DFT results

In2TeCl [Pmmn]; r2SCAN+rVV10; orbital-resolved DOS at E$_F$ for In 5s (eV⁻¹ per In atom) 0.19; orbital-resolved DOS at E$_F$ for In 5p (eV⁻¹ per In atom) 0.093; orbital-resolved DOS at E$_F$ for Te 5s (eV⁻¹ per Te atom) 0.022; orbital-resolved DOS at E$_F$ for Te 5p (eV⁻¹ per Te atom) 0.22; orbital-resolved DOS at E$_F$ for Cl 3p (eV⁻¹ per Cl atom) 0.092
Y$_4$SnN$_3$ [P6$_3$/mmc, No. 194]; r2SCAN; unscreened free-electron (Drude) plasma energy 3.33 eV; minimum unscreened plasma energy over polarizations 1.50 eV; energy of the lowest plasmon mode 12.90 eV; localized surface plasmon resonance quality factor −ε$_1$/ε$_2$ at 633 nm 0.25; solar absorptance at zero transmittance 51 %; visible light transmittance of a 10 nm film 53 %
BaO(100)/AlInP$_2$(100) [zincblende (110)] heterointerface; r2SCAN+rVV10 with HSE06 band edges; valence band discontinuity ΔE$_v$ (positive if higher in BaO) -1.07 eV; conduction band discontinuity ΔE$_c$ (positive if higher in BaO) -0.0320 eV
ScPtGa [Pnma, No. 62], (100) surface, terminated by Sc over Ga; r2SCAN; outward relaxation of surface Sc atoms relative to the slab center -0.34 angstrom
Mg$_2$Y$_3$Sc [P4/mmm, No. 123], +3% uniaxial strain along [100], other dimensions held; PET-OMAD-S (machine-learned potential); minimum optical phonon frequency ω$_{min}$ at the Γ point (imaginary modes negative) 77.09 cm^-1
LiAg$_2$La$_3$O$_6$ [C2/m, No. 12]; r2SCAN+D4; conduction-band effective mass 0.88 m_e
Ni$_7$Zn$_2$Ga$_3$ [Fmmm, No. 69]; r2SCAN; reflectivity for light of wavelength 450 nm 41 %; reflectivity for light of wavelength 550 nm 57 %; reflectivity for light of wavelength 633 nm 63 %; reflectivity for light of wavelength 650 nm 63 %
Mg3P2 [Ia-3], (211) surface, ending in half a plane of Mg2P2 over MgP, from the bulk band edges; r2SCAN; E$_{vac}$ − E$_{CBM}$ 3.66 eV
AgRhF$_4$ [Cmmm, No. 65]; HSE06+D3(BJ); minimum optical phonon frequency ω$_{min}$ at the Γ point (imaginary modes negative) -27.89 cm^-1
TaCo2 [Fd-3m], -4.5% uniaxial strain along [111]; HSE06; near-Fermi-level density of states (DOS, window half-width ≈ 0.2 eV) 0.490 states/eV per atom; spin polarization near the Fermi level 21.81 %; highest spin magnetic moment among all atomic sites 2.115 μ_B
Y$_3$Ag$_2$Sn$_4$ [C2/m, No. 12]; r2SCAN; n(Y 4d) per atom summed over filled states 2.1; band center ε_4d − E$_F$ of occupied Y states -2.31 eV; n(Ag 4d) per atom summed over filled states 9.8; band center ε_4d − E$_F$ of occupied Ag states -5.59 eV; n(Sn 5s) per atom summed over filled states 1.4; band center ε_5s − E$_F$ of occupied Sn states -7.89 eV
TaS$_4$At [P$\bar{1}$, No. 2]; r2SCAN+rVV10; orbital-resolved DOS at E$_F$ for Ta 5d (eV⁻¹ per Ta atom) 0.073; orbital-resolved DOS at E$_F$ for S 3p (eV⁻¹ per S atom) 0.010; orbital-resolved DOS at E$_F$ for At 6p (eV⁻¹ per At atom) 0.079
CdGaSbS [R3m, No. 160], -2.4% biaxial strain in the (11-20) plane; HSE03; calculated band gap 0.70 eV
CaSn$_2$O$_3$ [Pnma, No. 62], positive charge carriers (holes); HSE06 with spin–orbit coupling; thermopower at 600 K for a doping level of 1e+18 cm⁻³ 687 uV/K; thermopower at 600 K for a doping level of 1e+19 cm⁻³ 489 uV/K; thermopower at 600 K for a doping level of 1e+20 cm⁻³ 293 uV/K; thermopower at 600 K for a doping level of 1e+21 cm⁻³ 112 uV/K
Nb$_2$WSi$_6$ [C222, No. 21]; r2SCAN; stiffness coefficient c$_{44}$ 159 GPa; stiffness coefficient c$_{55}$ 155 GPa; stiffness coefficient c$_{66}$ 162 GPa
Sm$_2$Ti$_2$O$_5$S$_2$ [I4/mmm, No. 139], F$_{\mathrm{O}}$, site 8g at 0 0.5 0.1, in the growth that favours it most; r2SCAN with HSE06 band edges (remark: further charges may be stable); defect formation energy of the +1 charge state for E$_F$ at the valence band edge -1.32 eV